Calculated properties

According to r2SCAN, TaBe₂C₂ (P3̄m1, #164) has a volume of the conventional unit cell of 42.75 Å³, a number of formula units Z of 1 and a volume per atom of 8.550 Å³.